DFT results

Calculations on K2PbSnO3 in No. 160 with r2SCAN yield a total magnetic moment per atom of 0.00 μB per atom. Calculations on HgP2Br2 in No. 4 with r²SCAN+rVV10 yield a formation energy of -0.31 eV per atom.